Computed values

Within r2SCAN meta-GGA, monoclinic BaAgCrSe3 (space group P21/m, no. 11) is found to have a volume of 24 Å³/atom.
AuCdGaTe3 (space group P1) was studied in r2SCAN meta-GGA, where its volume equals 32 Å³/atom.
tetragonal CoNi5Zn4 (space group P4/mmm, no. 123) was studied in r2SCAN meta-GGA, where its volume equals 11 Å³/atom.
Within PET-MAD-S 1.6 (machine-learned potential), tetragonal Cu2InGaTe4 (space group I-42m, no. 121) (+1.5% isotropic strain within the (001) plane) is found to have a volume of 29 Å³/atom.